Computed values

[r2SCAN+rVV10] Ca5Cl10In2Te3 (space group R-3m, no. 166): volume of the unit cell (hexagonal axes, 60 atoms) = 1714 Å³, volume per atom = 28.56 Å³
[PET-MAD-S 1.6 (machine-learned potential)] fcc Mo: volume of the unit cell (4 atoms) = 63.85 Å³
[PBE] B2Ir5Mg3 (space group P4/mbm, no. 127): unit-cell volume = 269.4 Å³, number of atoms in the cell = 20, volume per atom = 13.47 Å³
[PBEsol] L-FOSb: unit cell volume = 206.8 Å³, number of atoms in the cell = 12
[BLYP] NRuZr (space group P4/nmm, no. 129): unit cell volume = 81.32 Å³, number of atoms in the cell = 6
[HSE06] Bi2Nb3TiV2 (space group I4mm, no. 107): unit cell volume (16 atoms) = 289.1 Å³, volume per atom = 18.07 Å³
[vdW-DF-cx] TiNBr (space group R-3m): unit-cell volume (hexagonal axes, Z = 6) = 288.7 Å³, volume per atom = 16.04 Å³
[PBE+U] KO7S2V (space group P1, no. 1): unit cell volume (Z = 2) = 330.7 Å³